compound & symmetry & functional & result \\
\hline
NiPt3Al4 & R3 & r2SCAN & states at Fermi level with spin-orbit coupling 0.17 per eV per atom; cohesive energy with spin-orbit coupling 5.27 eV/atom \\
intermetallic HfZrNi4In2 & P-6m2 & r2SCAN & states at Fermi level with spin-orbit coupling 0.61 per eV per atom \\